DFT results

SnW$_3$Se$_8$ (space group P-3m1)
functional: r2SCAN+rVV10
cell volume: 270.8 Å³
number of atoms in the cell: 12
volume per atom: 22.57 Å³

BaPbHgO$_2$I$_2$ (space group Cm)
functional: DFT (PBEsol)
volume of the unit cell (14 atoms): 373.7 Å³

BaVMoO$_6$ (space group C2)
functional: r2SCAN+U
cell volume (18 atoms): 262.6 Å³
volume per atom: 14.59 Å³

In$_4$GeO$_8$ (space group C2/m)
functional: r2SCAN+rVV10
volume of the conventional unit cell (Z = 2): 336.6 Å³